Computed values

LDA gives Ga3AlSb4 in Amm2 a unit cell volume (16 atoms) of 448.7 Å³.
GFN1-xTB (tight binding) predicts that B6N5P in P-6m2 has a unit cell volume of 121.3 Å³, a number of formula units Z of 1 and a volume per atom of 10.11 Å³.
LDA gives dimanganese boride in I4/mcm a conventional cell volume of 99.79 Å³, a number of atoms in the cell of 12 and a volume per atom of 8.316 Å³.
r²SCAN predicts that TaNbAs2 in Imm2 has a unit-cell volume (8 atoms) of 139.9 Å³ and a volume per atom of 17.48 Å³.
PET-OMat-S (machine-learned potential) gives vanadium trifluoride in Pnma a cell volume (Z = 4) of 229.1 Å³ and a volume per atom of 14.32 Å³.
r²SCAN gives ZrNbAlC in P6_3mc a unit-cell volume of 126.5 Å³, a number of formula units Z of 2 and a volume per atom of 15.81 Å³.
r2SCAN+rVV10 gives BaCu3O4 in Cmmm a unit cell volume (16 atoms) of 234.4 Å³ and a volume per atom of 14.65 Å³.
r2SCAN+U predicts that lanthanum orthochromite in Imma has a volume of the conventional unit cell of 235.2 Å³, a number of atoms in the cell of 20 and a volume per atom of 11.76 Å³.
SevenNet-l3i5 (machine-learned potential) gives KRb3Br4F4 in Amm2 a volume of the unit cell of 670.2 Å³ and a number of atoms in the cell of 24.
PET-OMAD-S (machine-learned potential) gives Mg3PbS4 in Pm-3m a volume of the unit cell of 159.7 Å³, a number of atoms in the cell of 8 and a volume per atom of 19.96 Å³.
r²SCAN gives cadmium germanium diphosphide in P-4m2 a conventional cell volume of 90.01 Å³, a number of atoms in the cell of 4 and a volume per atom of 22.50 Å³.
r²SCAN gives Si2ON2 in P42/m a volume of the unit cell of 135.5 Å³, a number of atoms in the cell of 10 and a volume per atom of 13.55 Å³.